HSE06 + SOC run on ZnSe/Ge (substrate: ZnS₀.₆₂₅Te₀.₃₇₅(110)) (remark: this method failed a lab check: barrier for electrons) finished: CBO (second layer relative to the first layer) = -0.069 eV [measured: the interface of Ge with ZnSe: conduction band offset = 0.51 eV (ZnSe's edge is the higher, average of several measurements, amorphous and crystalline Ge, photoemission)]
r2SCAN run on Pb2Sb2O4ICl (Amm2) finished: CBM effective mass = 0.41 m_0
r2SCAN with HSE06 band edges run on Ga₂ZnGeN₄ (I4̄2m), C substituting for N finished: zero-phonon line energy E_ZPL for capture of an electron by the defect with charge 0 = 1.65 eV, Franck–Condon relaxation energy on electron trapping by the 0 charge state = 0.51 eV, average phonon energy ⟨ħω⟩ for electron trapping at a defect of charge 0 = 62 meV, lower limit of the Huang-Rhys parameter for electron capture at q = 0 = 8.3, classical electron capture barrier for charge state 0 = 0.63 eV, PL peak position for radiative electron capture by the 0 charge state = 1.14 eV
r2SCAN+rVV10 run on La4B2CI5 (C2/m), (20-1) surface, ending in I over 2 La (out of La2I) and I finished: WF = 2.58 eV
r2SCAN run on In₉Rh₄Y₁₁ (Cmmm) finished: atomic volume = 24.3 A^3/atom
r2SCAN+U run on V(CO3)2 (I-42d) finished: energy above the convex hull = 73 meV atom⁻¹, density ρ = 2.65 g/cm3
r2SCAN+rVV10 run on ZrGeTe3Se (Cmc21) finished: principal component of the electric field gradient at the zirconium site = -3.72 ×10²¹ V/m², electric field gradient asymmetry η at the zirconium nucleus = 0.27, size of the Zr NMR quadrupolar coupling C_Q = 15.8 MHz, highest nuclear quadrupole resonance frequency of zirconium = 4.68 MHz, principal component of the electric field gradient at the germanium site = -11.4 ×10²¹ V/m², electric field gradient asymmetry η at the germanium nucleus = 0.17
LDA run on Mg2NiBr6 (C2/m), Cl substituting for Br (next to 2 Mg and 1 Ni), 1 in 18 (remark: doubtful: it includes the strain energy of another functional's geometry) finished: energy of substitution = -0.28 eV
r2SCAN run on Pt2ZrIn (Pmmn) finished: worst-axis ρ_0λ = 22.3 ×10⁻¹⁶ Ω m²
PBEsol run on WV₂ (C2/m) finished: atomic volume = 13.9 A^3/atom
r2SCAN+rVV10 run on tetragonal TlAlF₄ (001) with a fcc Rh (100) overlayer finished: shortest interatomic distance across the interface = 2.85 Å, dipole potential step across the interface = 1.08 eV
r2SCAN run on Zn₂Mg₅LiRbTe₈ (C2) finished: shear elastic modulus = 5 GPa, Young's modulus E = 12 GPa
r2SCAN run on CuNi₂Co (P4/mmm), on the lattice of CoPt2Cu finished: average nearest-neighbour interatomic distance = 2.607 Å, average nearest-neighbor distance at the 12-coordinate Ni site = 2.668 Å
r2SCAN+U run on Rb2CoAuO4 (Amm2) finished: CBM effective mass = 9.30 m_0
PBEsol+DMFT run on Co2Cu4Al (C2/m), -1% biaxial strain in the (001) plane finished: long-time d-shell moment in the paramagnet (maximum over sites) = 0.443 Bohr magnetons, largest equal-time local magnetic moment of any d shell = 1.463 Bohr magnetons, QP mass enhancement = 1.612
r2SCAN run on YZr4Ir5 (P4/mmm) finished: ratio of absorption cross-section to particle volume for a small sphere suspended in water at wavelengths of 400 to 700 nm = 16 μm²/μm³, ratio of absorption cross-section to particle volume for a small sphere suspended in water at wavelengths of 700 to 1350 nm = 6.0 μm²/μm³
r2SCAN+rVV10 run on F-43m InP(110) on P42/nmc HfO2(100) finished: work of separation = 0.630 J m-2, shortest interatomic distance across the interface = 2.07 Å, dipole potential step across the interface = 1.49 eV
r2SCAN run on Rb2UO4 (I4/mmm), at 300 K finished: median phonon group velocity (heat-carrying modes, minimum-κ direction) = 2.0 km s⁻¹, median phonon lifetime (heat-carrying modes, minimum-κ direction) = 7.8 ps
r2SCAN run on FeNi3Pd (P-1) finished: net spin moment = 1.12 μB/atom
r2SCAN+rVV10 run on Sm₂BaTe₄ (Pnma) finished: DOS-weighted average of E − E_VBM over occupied Te 5p states = -1.91 eV
r2SCAN run on ordered In₀.₇₅Al₀.₂₅P₀.₂₅Sb₀.₇₅ (Amm2), on the lattice of In3AlAsSb3 finished: average nearest-neighbour interatomic distance = 2.645 Å, average nearest-neighbor distance at the 4-coordinate P site = 2.633 Å
r2SCAN with HSE06 band edges run on huntite-type holmium aluminum borate, Si substituting for B, site 9e at 0.44 0 0.5 (remark: further charges may be stable; 4f levels left out) finished: transition level (−/+) above E_v = 5.38 eV, transition level (−/+) below E_c = 2.15 eV
r2SCAN+U run on Ba2FeWO6 (R-3m), neutral Ba vacancy, site 6c at 0 0 0.13, Ba-rich finished: total moment difference (final − initial) = 0.0 Bohr magnetons
r2SCAN run on AlZn₂Au₄Cu (R3̄m) finished: occupation n_3p per Al atom = 2.9, E_F-referenced center of mass of the occupied Al 3p partial DOS = -4.61 eV